DFT results

Task: estimate the r2SCAN result for a neutral O vacancy in Sc2SnO2 in I4/mmm (O-rich).
Answer: formation energy without structural relaxation 6.23 eV and ΔM_tot 0.0 Bohr magnetons